Simulation summary

r²SCAN+rVV10 gives MoSeTe [P3m1] a unit cell volume of 69.04 Å³ and a number of atoms in the cell of 3. rVV10+SOC gives CsRbLi4AsP [Pmm2] a unit cell volume of 201.3 Å³ and a number of formula units Z of 1. DFT (r2SCAN) predicts that Ca3SbP [R3c, No. 161] has a unit cell volume (hexagonal axes) of 945.6 Å³ and a number of formula units Z of 6. DFT (r2SCAN) predicts that Mg3CTe [Pm-3m, No. 221] has a unit cell volume (5 atoms) of 89.14 Å³. DFT (r2SCAN) predicts that Ca3Y [P-6m2, No. 187] has a unit cell volume of 159.5 Å³ and a number of formula units Z of 1. EAM (force field) predicts that L1₂-ordered Pt3Ag has a unit cell volume (Z = 1) of 60.25 Å³. rev-vdW-DF2 gives LuBi2O4Cl [P4/mmm] a unit cell volume of 131.8 Å³ and a number of atoms in the cell of 8. rVV10 gives Rh5Ni [P-3m1] a unit cell volume (Z = 1) of 83.91 Å³.